First-principles data

Within DFT (r2SCAN), Co2TaY in P4/mmm is found to have a main component Vzz of the EFG tensor at Co of -1.31 ×10²¹ V/m², an asymmetry parameter of the electric field gradient at Co of 0.00, a magnitude of the Co quadrupole coupling constant of 13.3 MHz and a highest ν_NQR(Co) of 2.86 MHz.
Within DFT (r2SCAN), F7Rb3Th in Cm is found to have a main component Vzz of the EFG tensor at Th of 5.50 ×10²¹ V/m², an asymmetry parameter of the electric field gradient at Th of 0.25, a magnitude of the Th quadrupole coupling constant of 414 MHz and a highest ν_NQR(Th) of 123 MHz.
H3NaS in Pmc21 was studied in r²SCAN+rVV10, where its main component Vzz of the EFG tensor at Na equals 2.33 ×10²¹ V/m², its asymmetry parameter of the electric field gradient at Na equals 0.04, its magnitude of the Na quadrupole coupling constant equals 5.85 MHz, its highest ν_NQR(Na) equals 2.93 MHz, its main component Vzz of the EFG tensor at S equals 18.4 ×10²¹ V/m² and its asymmetry parameter of the electric field gradient at S equals 0.01.
IrPtCu2 in R-3m was studied in DFT (r2SCAN), where its main component Vzz of the EFG tensor at Cu equals -2.06 ×10²¹ V/m², its asymmetry parameter of the electric field gradient at Cu equals 0.00, its magnitude of the Cu quadrupole coupling constant equals 11.0 MHz and its highest ν_NQR(Cu) equals 5.49 MHz.